Calculated properties

Formula, Space group, Case, Functional, Remark, Result
ZnWO4, P2/c, -1% uniaxial strain along [010], DFT-PBEsol, -, lowest optical phonon at the zone centre (negative if imaginary) 88.63 cm⁻¹
KCu2NbS4, "Ama2, No. 40", -, DFT (r2SCAN), -, bulk modulus 23 GPa
HfNb2Re3, P4/mmm, -, DFT (r2SCAN), -, volume 16.6 Å³/atom
skutterudite Co2Ge3S3, -, -, DFT (r2SCAN), -, elastic constant (C15) -0.9 GPa
Cu12Sb3AsS16, Amm2, -, DFT (r2SCAN), -, resistivity times mean free path along worst axis 210 ×10⁻¹⁶ Ω m²
H-LaBO3, "P2_1/m, No. 11", "F at the O position, 4f site at (0.34, 0.02, 0.67), at the chemical potential limit giving the lowest defect formation energy", r²SCAN with HSE06 band edges, -, formation energy with Fermi level in mid gap 0.53 eV
Ba3Bi2, "P-3m1, No. 164", -, r²SCAN+rVV10, -, vibrational free energy (50 K) 10 meV/atom; vibrational free energy (100 K) -2 meV/atom; vibrational free energy (200 K) -41 meV/atom; vibrational free energy (298 K) -93 meV/atom; vibrational free energy (600 K) -296 meV/atom; vibrational free energy (1000 K) -625 meV/atom
Hf2ZrPd4Sb4, I-42m, electrons, r²SCAN with spin–orbit coupling, "The undoped crystal's own electrons and holes change the coefficient by 10 μV/K or more up to 10¹⁹ per cm³ at 900 K, and the second set's often at heavier doping and lower temperature too. Those values hang on the gap, and on giving electrons and holes the same relaxation time. HSE06 gives these bands a gap of 0.93 eV", Seebeck coefficient at 900 K (doping 1e+18 per cm³) -145 μV/K; Seebeck coefficient at 900 K (doping 1e+19 per cm³) -496 μV/K; Seebeck coefficient at 900 K (doping 1e+20 per cm³) -348 μV/K; Seebeck coefficient at 900 K (doping 1e+21 per cm³) -163 μV/K
Ca2HfSe4, "Pbam, No. 55", -, r²SCAN+rVV10, -, energy above hull 53 meV/atom; cohesive energy 5.08 eV/atom; density 5.35 g/cm³; formation energy with spin-orbit coupling -1.943 eV/atom
ScZr2N3, "P6_3mc, No. 186", -, isotropic Eliashberg theory in r²SCAN, -, superconducting temperature by isotropic Eliashberg theory 0.0 K
YRu2Ga3, "Cmcm, No. 63", -, DFT (r2SCAN), -, interband ε2 (0.5 eV) 79; interband ε2 (0.75 eV) 45; interband ε2 (1 eV) 32; interband ε2 (1.25 eV) 27; interband ε2 (1.5 eV) 21; interband ε2 (2 eV) 16
TiRh2Cu, "P4_2/mmc, No. 131", -, DFT (r2SCAN), -, energy of formation -0.57 eV/atom